DFT-HSE06 run on tetragonal AgSO₄ (I-4) finished: lowest q = 0 optical phonon frequency ν_opt (minus sign if imaginary) = -54.69 1/cm
DFT-r2SCAN run on rhombohedral Bi₃ScO₆(10-10) (R-3), terminated by Bi over Bi, O (out of 3 O), O, 2 O (out of 3 O) and BiO finished: occupied surface-state energy referenced to the valence band top = 0.10 eV, isotropic surface stress f (tensile positive) = 0.3 N/m
DFT-HSE06 run on tetragonal RbCuPa₂S₅ (I4/mcm) finished: calculated energy band gap = 0.57 eV
r²SCAN with HSE06 band edges run on beta-SrNH, vacancy on the N sublattice, in the growth that favours it most (remark: further charges may be stable) finished: formation energy at the VBM for charge state +1 = -1.89 eV
DFT-r2SCAN run on monoclinic La₂GaN₃ (C2/c) finished: EFG tensor eigenvalue V_zz for Ga = 2.47 ×10²¹ V/m², asymmetry parameter η of the Ga EFG tensor = 0.57, Ga quadrupolar coupling magnitude = 10.2 MHz, frequency of the uppermost Ga NQR line = 5.37 MHz
DFT-r2SCAN run on tetragonal Y₅CSe₄ (I4/m) finished: spectral reflectance R(λ) at 450 nm = 24 %, spectral reflectance R(λ) at 550 nm = 13 %, spectral reflectance R(λ) at 633 nm = 15 %, spectral reflectance R(λ) at 650 nm = 18 %
DFT-r2SCAN run on orthorhombic K₃Ti(O₂)₂F₃ (Cmcm) finished: C44 = 13.0 GPa, C55 = 19.6 GPa, C66 = 15.7 GPa
r²SCAN+rVV10 run on tetragonal ordered Mg₀.₅Cd₀.₅Te (I-42d), at 300 K finished: a-axis lattice thermal conductivity = 4.5 W m-1 K-1, lattice contribution to the b-axis thermal conductivity = 4.5 W m-1 K-1, lattice part of the thermal conductivity along c = 4.5 W m-1 K-1
DFT-r2SCAN run on monoclinic ordered In₀.₁₂₅Al₀.₈₇₅N (Cm) finished: n (E ∥ b) = 2.107, refractive index n for polarisation along θ = 3° from z, φ = 180° from x = 2.110, refractive index n for polarisation along θ = 87° from z, φ = 0° from x = 2.148
DFT-r2SCAN run on orthorhombic La₂Pd₉Al (Cmmm) finished: hyperbolic spectral bandwidth Δ(ħω) = 0.00 eV, average imaginary part of the interband relative permittivity (800–2500 nm) = 36
DFT-r2SCAN run on anti-ThCr2Si2-type La₂BiO₂, +2.25% shear strain between [001] and [100] finished: lowest q = 0 optical phonon frequency ν_opt (minus sign if imaginary) = 58.25 1/cm
r²SCAN+rVV10 run on rhombohedral LaMg₃Bi₃ (R-3) finished: C15 = -5.2 GPa
DFT-r2SCAN run on tetragonal Ti₂RuZn (P4/mmm) finished: ⟨V_Bader⟩(Ti) = 10.2 Å^3, ⟨V_Bader⟩(Ru) = 22.2 Å^3, ⟨V_Bader⟩(Zn) = 16.6 Å^3
r²SCAN+rVV10 with HSE06 band edges run on orthorhombic Cs₃AsS₄ (Pnma), S-on-As antisite defect finished: zero-phonon line for hole capture in charge state 0 = 2.09 eV, lattice reorganization energy λ (h⁺ capture, initial q = 0) = 0.80 eV, average vibrational quantum for hole capture by a center of charge 0 = 36 meV, lower-bound estimate of the Huang–Rhys parameter S for hole trapping in charge state 0 = 22.1, classical barrier ΔE_b for non-radiative hole capture in the 0 charge state = 0.51 eV, peak photon energy emitted if hole capture by the 0 charge state is radiative = 1.28 eV
DFT-r2SCAN run on TiMoRe (Cmcm) finished: CIELAB lightness L* = 80, a* = 1, CIELAB b* = 1, CIELAB chroma = 2
r²SCAN+rVV10 run on monoclinic AgSe₂O₅ (C2/c), at 300 K finished: phonon frequency at which cumulative κ_lat reaches 50% of the total = 38 1/cm, phonon frequency at which cumulative κ_lat reaches 90% of the total = 194 1/cm
r²SCAN+U run on BaMoO3 (P4/mmm) finished: nearest-neighbour bond length d(Mo–O) = 1.98 Å, nearest-neighbour bond length d(Ba–O) = 2.86 Å
DFT-r2SCAN run on monoclinic Bi₄Ti₃O₁₂, at 300 K finished: cubic anharmonicity of the forces at classical thermal amplitudes as a percentage of the harmonic term = 14, Γ_4ph as a percentage of Γ_total for heat-carrying phonons = 20, percentage of κ_lat carried by phonon coherences = 64
r²SCAN+rVV10 run on orthorhombic VWN₃ (Pmc2₁) finished: calculated density = 9.56 g/cm^3, formation energy ΔE_cp relative to the most competing phases = 69 meV per atom, cohesive energy (E_coh) = 6.36 eV atom⁻¹, D(E_F) = 0.02 per eV per atom
DFT-r2SCAN run on monoclinic Ca₂PtGa₃ (Cm) finished: C46 = 11.6 GPa
r²SCAN+rVV10 run on a-Te₀.₄₃S₀.₃₈Ge₀.₁₉ (remark: a learned potential made the glass; the alloy has partly unmixed) finished: harmonic heat capacity at 500 K = 0.300 J/g·K, harmonic heat capacity at 600 K = 0.302 J/g·K
DFT-HSE06 run on Rb3InV2O8 (P-3m1) finished: calculated energy band gap = 5.08 eV
RPBE run on hexagonal Nd₃Ni₁₃B₂ (P6/mmm) finished: formation energy per atom = -0.36 eV atom⁻¹
DFT-r2SCAN run on orthorhombic TiMnAs (Pnma) finished: calculated energy band gap = 0.00 eV
PBEsol+DMFT run on cubic NiCdC₆N₆ (Fm-3m) finished: max. long-lived d moment (PM state) = 0.025 Bohr magnetons, maximum equal-time d-shell moment = 1.072 Bohr magnetons
DFT-r2SCAN run on AgZnAl2 (R-3m) finished: C11 = 122 GPa, C12 = 76.4 GPa, C13 = 70.2 GPa, C33 = 186 GPa, C44 = 52.8 GPa, C14 = -7.1 GPa
DFT-PBEsol run on tetragonal CoSnF₆ (I4/m), spins alternating (001) planes finished: magnetic moment per atom = 0.00 Bohr magnetons per atom
DFT-r2SCAN run on tetragonal UCu₄Al₈ (I4/mmm) finished: 3p-projected electron count per Al site in the occupied bands = 2.3, centre of gravity of the occupied Al 3p states with respect to the Fermi energy = -4.28 eV
DFT-r2SCAN run on monoclinic TiPtCu₂ (P2₁/m) finished: N_3d(E_F) of Ti in states/(eV·Ti atom) = 1.33, N_5d(E_F) of Pt in states/(eV·Pt atom) = 0.24, N_3d(E_F) of Cu in states/(eV·Cu atom) = 0.16
DFT-r2SCAN run on cubic CeIrSi(201) (P2₁3) finished: specific surface energy = 1.45 J m⁻²
DFT-r2SCAN run on CoMnCr4S8 (F-43m) finished: electron density-of-states effective mass = 1.9 m₀, conduction band effective density of states N_c at 300 K = 6.7e+19 cm^-3, energy offset of the next same-spin conduction band = 0.04 eV, separation between the spin-up and spin-down conduction band minima = 0.44 eV, valence-band hole effective mass = 1.9 m₀, hole density-of-states effective mass = 8.0 m₀
HSEsol run on TiMnAu6 (C2/m) finished: cell volume per atom = 16.6 Å3/atom